DFT results

r2SCAN meta-GGA run on Sr2Al2GeO7 [P21] finished: largest linear electro-optic coefficient = 0.60 pm/V, maximum electro-optic figure of merit n³r = 2.96 pm/V, largest n³r divided by the dielectric constant along the field = 0.38 pm/V
r2SCAN and r2SCAN+rVV10 run on ordered Mg0.5Cd0.5Te [P-4m2, #115] finished: largest linear electro-optic coefficient = 4.23 pm/V, maximum electro-optic figure of merit n³r = 62.8 pm/V, largest n³r divided by the dielectric constant along the field = 7.25 pm/V
r2SCAN meta-GGA run on ZnInGaO4 [R3m] finished: largest linear electro-optic coefficient = 0.64 pm/V, maximum electro-optic figure of merit n³r = 5.24 pm/V, largest n³r divided by the dielectric constant along the field = 0.46 pm/V
r2SCAN meta-GGA run on h-TbInO3 finished: largest linear electro-optic coefficient = 1.20 pm/V, maximum electro-optic figure of merit n³r = 10.2 pm/V, largest n³r divided by the dielectric constant along the field = 0.84 pm/V
r2SCAN and r2SCAN+rVV10 run on ordered Sr0.5Ca0.5P [P-62m, #189] finished: largest linear electro-optic coefficient = 0.19 pm/V, maximum electro-optic figure of merit n³r = 2.82 pm/V, largest n³r divided by the dielectric constant along the field = 0.29 pm/V
r2SCAN meta-GGA run on La1 O16 V4 Y3 [C222, #21] finished: largest linear electro-optic coefficient = 0.29 pm/V, maximum electro-optic figure of merit n³r = 2.07 pm/V, largest n³r divided by the dielectric constant along the field = 0.18 pm/V
r2SCAN and r2SCAN+rVV10 run on Ag2 Al1 In1 Te4 [I-4, #82] finished: largest linear electro-optic coefficient = 7.10 pm/V, maximum electro-optic figure of merit n³r = 178 pm/V, largest n³r divided by the dielectric constant along the field = 16.6 pm/V
r2SCAN meta-GGA run on Cu1 S7 Sn1 Tb3 [P6_3, #173] finished: largest linear electro-optic coefficient = 1.34 pm/V, maximum electro-optic figure of merit n³r = 25.0 pm/V, largest n³r divided by the dielectric constant along the field = 1.72 pm/V
r2SCAN and r2SCAN+rVV10 run on GaGeAsS [P3m1] finished: largest linear electro-optic coefficient = 1.77 pm/V, maximum electro-optic figure of merit n³r = 38.8 pm/V, largest n³r divided by the dielectric constant along the field = 4.32 pm/V
r2SCAN and r2SCAN+rVV10 run on Al2 Ge1 Te4 [I-4, #82] finished: largest linear electro-optic coefficient = 2.23 pm/V, maximum electro-optic figure of merit n³r = 60.7 pm/V, largest n³r divided by the dielectric constant along the field = 4.65 pm/V
r2SCAN meta-GGA run on Bi4Ge3O12 [I-43d] finished: largest linear electro-optic coefficient = 1.09 pm/V, maximum electro-optic figure of merit n³r = 9.36 pm/V, largest n³r divided by the dielectric constant along the field = 0.61 pm/V, optical refractive index = 2.051 [measured: refractive index = 2.15 (mean index)]
r2SCAN and r2SCAN+rVV10 run on As2 C1 O5 [P1, #1] finished: largest linear electro-optic coefficient = 11.1 pm/V, maximum electro-optic figure of merit n³r = 65.0 pm/V, largest n³r divided by the dielectric constant along the field = 8.79 pm/V
r2SCAN and r2SCAN+rVV10 run on BaZnOTe [P63mc] finished: largest linear electro-optic coefficient = 2.75 pm/V, maximum electro-optic figure of merit n³r = 27.0 pm/V, largest n³r divided by the dielectric constant along the field = 3.23 pm/V
r2SCAN meta-GGA run on RbSc(SeO3)2 [P63mc] finished: largest linear electro-optic coefficient = 1.01 pm/V, maximum electro-optic figure of merit n³r = 5.13 pm/V, largest n³r divided by the dielectric constant along the field = 0.73 pm/V
r2SCAN meta-GGA run on As1 O8 V1 Y2 [I-4m2, #119] finished: largest linear electro-optic coefficient = 1.10 pm/V, maximum electro-optic figure of merit n³r = 7.02 pm/V, largest n³r divided by the dielectric constant along the field = 0.56 pm/V
r2SCAN meta-GGA run on C1 Cs3 O8 V1 [Cm, #8] finished: largest linear electro-optic coefficient = 6.47 pm/V, maximum electro-optic figure of merit n³r = 28.3 pm/V, largest n³r divided by the dielectric constant along the field = 3.66 pm/V
r2SCAN and r2SCAN+rVV10 run on Al4 Cd1 S1 Sb4 [R3m, #160] finished: largest linear electro-optic coefficient = 2.63 pm/V, maximum electro-optic figure of merit n³r = 73.5 pm/V, largest n³r divided by the dielectric constant along the field = 6.49 pm/V
r2SCAN meta-GGA run on Na2 O7 Te1 U1 [Ama2, #40] finished: largest linear electro-optic coefficient = 1.70 pm/V, maximum electro-optic figure of merit n³r = 12.3 pm/V, largest n³r divided by the dielectric constant along the field = 1.02 pm/V
r2SCAN and r2SCAN+rVV10 run on P2 Se6 Tb1 Tl1 [P2_1, #4] finished: largest linear electro-optic coefficient = 4.08 pm/V, maximum electro-optic figure of merit n³r = 82.8 pm/V, largest n³r divided by the dielectric constant along the field = 7.06 pm/V
r2SCAN meta-GGA run on O11 Sr3 Te4 [P-1, #2] finished: largest linear electro-optic coefficient = 0.00 pm/V, maximum electro-optic figure of merit n³r = 0.00 pm/V, largest n³r divided by the dielectric constant along the field = 0.00 pm/V
r2SCAN and r2SCAN+rVV10 run on Ca3GeSe4 [Pmm2] finished: largest linear electro-optic coefficient = 106 pm/V, maximum electro-optic figure of merit n³r = 2525 pm/V, largest n³r divided by the dielectric constant along the field = 64.8 pm/V
r2SCAN and r2SCAN+rVV10 run on W2MoSe4S2 [P3m1] finished: largest linear electro-optic coefficient = 0.60 pm/V, maximum electro-optic figure of merit n³r = 22.7 pm/V, largest n³r divided by the dielectric constant along the field = 1.88 pm/V
r2SCAN and r2SCAN+rVV10 run on Ag2 Si1 Te3 [Cc, #9] finished: largest linear electro-optic coefficient = 14.4 pm/V, maximum electro-optic figure of merit n³r = 522 pm/V, largest n³r divided by the dielectric constant along the field = 41.4 pm/V
r2SCAN and r2SCAN+rVV10 run on As1 In1 Se3 [Cmc2_1, #36] finished: largest linear electro-optic coefficient = 17.4 pm/V, maximum electro-optic figure of merit n³r = 852 pm/V, largest n³r divided by the dielectric constant along the field = 18.1 pm/V
r2SCAN and r2SCAN+rVV10 run on S1 Se2 [P1, #1] finished: largest linear electro-optic coefficient = 3.76 pm/V, maximum electro-optic figure of merit n³r = 45.0 pm/V, largest n³r divided by the dielectric constant along the field = 8.43 pm/V
r2SCAN and r2SCAN+rVV10 run on Ba1 Se1 Sr1 Te1 [R3m, #160] finished: largest linear electro-optic coefficient = 0.44 pm/V, maximum electro-optic figure of merit n³r = 5.16 pm/V, largest n³r divided by the dielectric constant along the field = 0.47 pm/V